DFT results

At the r2SCAN+U+rVV10 level, Mn<sub>2</sub>IBr<sub>2</sub>F (P3m1) shows a B/G of 3.04, a longitudinal speed of sound of 3.04 km s⁻¹, a shear wave velocity of 1.45 km s⁻¹, an average elastic wave velocity v<sub>m</sub> of 1.63 km s⁻¹, a Debye temperature of 169 K and a κ<sub>ph</sub>,min of 0.40 W/m·K.

According to r2SCAN+rVV10, Rb<sub>4</sub>SeS (P4/mmm) has a B/G of 2.51, a longitudinal speed of sound of 2.93 km s⁻¹, a shear wave velocity of 1.50 km s⁻¹, an average elastic wave velocity v<sub>m</sub> of 1.68 km s⁻¹, a Debye temperature of 146 K and a κ<sub>ph</sub>,min of 0.28 W/m·K.

According to r2SCAN, Ba<sub>3</sub>Ag<sub>4</sub>Zn<sub>4</sub> (Immm) (remark: metallic, and in good metals electrons carry most of the heat) has a B/G of 4.44, a longitudinal speed of sound of 2.85 km s⁻¹, a shear wave velocity of 1.19 km s⁻¹, an average elastic wave velocity v<sub>m</sub> of 1.34 km s⁻¹, a Debye temperature of 134 K and a κ<sub>ph</sub>,min of 0.33 W/m·K.

At the r2SCAN+rVV10 level, NiSc<sub>7</sub>Br<sub>12</sub> (R-3) shows a B/G of 1.46, a longitudinal speed of sound of 3.79 km s⁻¹, a shear wave velocity of 2.27 km s⁻¹, an average elastic wave velocity v<sub>m</sub> of 2.51 km s⁻¹, a Debye temperature of 253 K and a κ<sub>ph</sub>,min of 0.53 W/m·K.